First-principles data

When P-4m2 InGaAs2(001) [zincblende (100)] on I-42d CuAlTe2(001), fit 4 is calculated with r2SCAN+rVV10, the shortest distance across is 2.36 Å.
We ran DFT (LDA) on SrFe2Se6 (P-31m, trigonal) and found that its density of states within about 0.2 eV of the Fermi level is 0.825 states/eV per atom, its spin polarisation near the Fermi level is 7.61 % and its largest spin moment on one atom is 0.832 μB.
When LaSnBi (Cmcm, orthorhombic) is calculated with rev-vdW-DF2, the energy of formation is -0.77 eV/atom.
We ran DFT-PBEsol on the (21-31) YCuZn4 surface (P-6m2, hexagonal) and found that its surface energy is 1.49 J/m2.
When VNiPd2 (I4/mmm, tetragonal) is calculated with r2SCAN with spin–orbit coupling, the orbital moments (spins along [1 −1 0], V) is -0.007 μB and the orbital moments (spins along [1 −1 0], Ni) is 0.039 μB.
When Mg2RhPd (P4/mmm) is calculated with DFT-r2SCAN, the interband ε2 (3 eV) is 8.6 and the interband ε2 (5 eV) is 4.9.
When Ba2SeH2 (I4/mmm) (+1% biaxial strain in the (100) plane) is calculated with DFT-r2SCAN, the energy relative to the unstrained cell is 1.265 meV/atom and the mean in-plane stress, positive in tension is 0.824 GPa.
We ran DFT-r2SCAN on PbCu2(SeO3)2Br2 (Cmcm) and found that its net moment is 0.00 μB/atom.
We ran r2SCAN+rVV10 on ordered CdTe0.75Se0.25 (Pmm2, orthorhombic) and found that its mean phonon frequency (Cd) is 96 cm-1, its mean phonon frequency (Te) is 108 cm-1 and its mean phonon frequency (Se) is 142 cm-1.
We ran DFT-r2SCAN on V5As3 (I4/mcm) and found that its plasma frequency is 1.76 eV, its rms Fermi velocity is 1.59 ×10⁵ m/s, its resistivity times mean free path is 27.5 ×10⁻¹⁶ Ω m², its lowest plasma frequency is 1.49 eV, its highest plasma frequency is 2.20 eV and its resistivity times mean free path along best axis is 18.3 ×10⁻¹⁶ Ω m².
When the (001) Sr2CoF6 surface (P2_1/c, monoclinic) (outermost layer F, subsurface Sr2F2, from the bulk band edges) is calculated with r2SCAN+U, the surface ionization energy is 6.68 eV.
When IrCuZn2 (Pmmn, orthorhombic) is calculated with DFT-r2SCAN, the width of hyperbolic range is 0.00 eV and the mean interband ε2 from 800 to 2500 nm is 41.
We ran TPSS on Ti3Mo2Ni (P4/mmm, tetragonal) and found that its energy of formation is -0.19 eV/atom.
We ran DFT-r2SCAN on Sc2PdCu2 (I4/mmm, tetragonal) and found that its volume is 16.1 Å³/atom.
We ran PET-OMAD-S (machine-learned potential) on ScGa3Al2N6 (P-4m2, tetragonal) and found that its lowest optical phonon at the zone centre (negative if imaginary) is 93.51 cm⁻¹, its mean lattice thermal conductivity at 300 K is 67.67 W/(m K), its lattice thermal conductivity across the c axis at 300 K is 84.28 W/(m K), its lattice thermal conductivity along the c axis at 300 K is 34.44 W/(m K) and its mean lattice thermal conductivity at 300 K with a single isotope of each element is 71.28 W/(m K).
When Mo4CdSnB4 (I-42m, tetragonal) is calculated with DFT-r2SCAN, the net moment is 0.00 μB/atom.
We ran DFT-r2SCAN on BaLu2F8 (C2/m, monoclinic) and found that its distance to the next valence band is 0.07 eV.
We ran DFT-r2SCAN on TaVGeC (P-6m2, hexagonal) and found that its states at the Fermi level is 0.39 per eV per atom.
We ran DFT-r2SCAN on LiYbGa (P-6m2) and found that its density is 6.547 g/cm³, its mean distance to the nearest neighbour is 2.888 Å, its lattice constant a is 4.774 Å, its lattice constant c is 9.628 Å and its mean distance from the Ga site to its 3 nearest neighbours is 2.762 Å.
When TaRu3Si2 (P4/mmm, tetragonal) is calculated with rev-vdW-DF2, the density of states within about 0.2 eV of the Fermi level is 0.555 states/eV per atom.
We ran PBEsol+DMFT on ScNbC2 (R-3m, rhombohedral) and found that its largest lasting moment of a d shell in the paramagnet is 0.057 μB, its largest instantaneous moment of a d shell is 1.627 μB and its mass enhancement of the quasiparticles is 1.014.
When RaSc2Si3O10 (P21/m) is calculated with DFT-r2SCAN, the volume is 12.6 Å³/atom.
We ran HISS on TiTaAl6 (P4/mmm, tetragonal) and found that its density of states within about 0.2 eV of the Fermi level is 0.214 states/eV per atom.
When the cubic CdS(110)/OsSb2(010) heterointerface is calculated with r2SCAN+rVV10 with HSE06 band edges, the valence offset (film less substrate) is -1.11 eV and the conduction offset (film less substrate) is 0.116 eV.
We ran DFT-r2SCAN on TiNbGa2 (Amm2, orthorhombic) and found that its absorption of a small sphere in water (400 to 700 nm) is 14 μm²/μm³ and its absorption of a small sphere in water (700 to 1350 nm) is 5.3 μm²/μm³.
We ran HSE06 with spin–orbit coupling on electrons as charge carriers in InAl2N3 (Cmc2_1, orthorhombic) and found that its highest power factor over relaxation time (300 K) is 2.1 ×10¹⁰ W/(m K² s), its highest power factor over relaxation time (600 K) is 5.9 ×10¹⁰ W/(m K² s) and its highest power factor over relaxation time (900 K) is 11 ×10¹⁰ W/(m K² s).
When Sr2RuH6 (Fm-3m, cubic) is calculated with DFT-r2SCAN, the shear modulus is 34.7 GPa, the Young's modulus is 85.3 GPa, the Poisson ratio is 0.23, the density is 4.29 g/cm³, the hydrostatic bulk modulus is 52.5 GPa and the universal anisotropy index is 0.14. Experimentally, it has a density of 4.25 g/cm³ (fluorite-type metal lattice).
We ran TPSS on ordered Sn0.5Ge0.5N (I-42d, tetragonal) (remark: doubtful: it includes the strain energy of another functional's geometry) and found that its energy of formation is 0.32 eV/atom.
When Ca5Rh2Zn5 (C2/m, monoclinic) is calculated with DFT-r2SCAN, the interband ε2 (3 eV) is 7.6 and the interband ε2 (5 eV) is 3.0.
We ran r2SCAN+rVV10 on PaCl5 (C2/c) and found that its mean phonon frequency (Pa) is 114 cm-1 and its mean phonon frequency (Cl) is 166 cm-1.
We ran DFT-r2SCAN on Fe2Al5Ge3 (P1, triclinic) and found that its net moment is 0.00 μB/atom.
When CmTlPo2 (R-3m, rhombohedral) is calculated with r2SCAN+rVV10, the mean Bader charge (Cm) is 1.55 e, the mean Bader charge (Tl) is 0.43 e and the mean Bader charge (Po) is -0.99 e.